Computed values

With r2SCAN meta-GGA, we obtain for hexagonal V$_3$C$_2$As [P6$_3$/mmc] a bare intraband plasma frequency ħω_p of 4.36 eV, a lowest principal unscreened plasma frequency of 3.99 eV, a lowest plasmon energy of 23.35 eV, a plasmonic figure of merit −ε′/ε″ at 633 nm of 0.49, a solar absorptivity of the opaque material of 39 % and a VLT (10 nm film) of 33 %.